Simulation summary

* Ga<sub>2</sub>TeS<sub>2</sub> (space group I4<sub>1</sub>md, #109): r²SCAN one-dimensional root-mean-square displacement of sulfur at 0 K 5.2 pm, one-dimensional root-mean-square displacement of sulfur at 300 K 11.1 pm, one-dimensional root-mean-square displacement of gallium at 0 K 4.6 pm, one-dimensional root-mean-square displacement of gallium at 300 K 11.5 pm, one-dimensional root-mean-square displacement of tellurium at 0 K 4.6 pm, one-dimensional root-mean-square displacement of tellurium at 300 K 13.7 pm